At the DFT-LDA level, Pb3C2Ge [P3m1, #156] shows a unit-cell volume (6 atoms) of 125.2 Å³. At the SevenNet-0 (machine-learned potential) level, Ni5Cu3 [R-3m, #166] shows a unit-cell volume (hexagonal axes, Z = 3) of 265.3 Å³. At the r2SCAN meta-GGA level, YGeAsO6 [P-31c, #163] shows a unit-cell volume of 202.7 Å³ and a number of formula units Z of 2. According to r²SCAN+D3(BJ), SrIn4 [I4/mmm, #139] has a unit-cell volume of 286.2 Å³, a number of formula units Z of 2 and a volume per atom of 28.62 Å³. At the r2SCAN meta-GGA level, Ta6NbBi [Pm-3] shows a unit-cell volume (Z = 1) of 150.8 Å³. According to Stillinger-Weber (force field), Hg3STe2 [Cmc2_1, #36] has a unit-cell volume of 732.2 Å³ and a number of formula units Z of 4. According to DFT (PBEsol), InAlSbAs [P3m1, #156] has a unit-cell volume (4 atoms) of 114.4 Å³. At the r²SCAN+rVV10 level, Co4GeC13O13 [P-1, #2] shows a unit-cell volume of 930.0 Å³, a number of formula units Z of 2 and a volume per atom of 15.00 Å³. According to r2SCAN meta-GGA, Sr2Au4Zn3Bi [P-4m2, #115] has a unit-cell volume (Z = 1) of 228.1 Å³. At the r2SCAN meta-GGA level, Y3IrO [R-3c, #167] shows a unit-cell volume (hexagonal axes) of 604.9 Å³, a number of formula units Z of 6 and a volume per atom of 20.16 Å³. According to r2SCAN meta-GGA, Hg16Cd16O31Te [Cm, #8] has a unit-cell volume (128 atoms) of 2152 Å³. According to r2SCAN meta-GGA, Li2CuAsS4 [I-4, #82] has a unit-cell volume (Z = 2) of 313.3 Å³. According to optB88-vdW, LaCu2 [P6/mmm, #191] has a unit-cell volume of 62.40 Å³, a number of atoms in the cell of 3 and a volume per atom of 20.80 Å³. At the r²SCAN+U level, RaNiS2 [Cmcm, #63] shows a unit-cell volume (16 atoms) of 408.6 Å³. At the r²SCAN+rVV10 level, AuInI4 [P2_1/m, #11] shows a unit-cell volume of 487.8 Å³, a number of formula units Z of 2 and a volume per atom of 40.65 Å³. At the HSE06 hybrid DFT level, Mo3Rh2Pt [P-6m2, #187] shows a unit-cell volume (Z = 1) of 87.23 Å³. At the MACE-MPA-0 (machine-learned potential) level, LaFeSc2O6 [I-42m, #121] (remark: not the ground state) shows a unit-cell volume of 248.8 Å³ and a number of formula units Z of 2. At the r2SCAN meta-GGA level, TiNiSi [P-62m, #189] shows a unit-cell volume of 116.5 Å³, a number of atoms in the cell of 9 and a volume per atom of 12.94 Å³. According to r²SCAN+rVV10, B2SeS2 [C2/c, #15] has a unit-cell volume of 1330 Å³ and a number of atoms in the cell of 80. At the PET-OMat-S (machine-learned potential) level, Ba5Mg [C2/m, #12] shows a unit-cell volume (12 atoms) of 680.3 Å³. According to SOGGA11, NpMn2 [Fd-3m, #227] (remark: doubtful) has a unit-cell volume (Z = 8) of 323.3 Å³ and a volume per atom of 13.47 Å³. According to PET-MAD-S 1.6 (machine-learned potential), Pb5S3Se2 [Immm, #71] has a unit-cell volume of 557.6 Å³, a number of atoms in the cell of 20 and a volume per atom of 27.88 Å³. At the PET-OMat-S (machine-learned potential) level, SrCaTe2 [R-3m, #166] shows a unit-cell volume (hexagonal axes, 12 atoms) of 424.0 Å³ and a volume per atom of 35.33 Å³. According to DFT (PBE), RhCu2Al3 [Fmm2, #42] has a unit-cell volume (24 atoms) of 343.1 Å³ and a volume per atom of 14.30 Å³.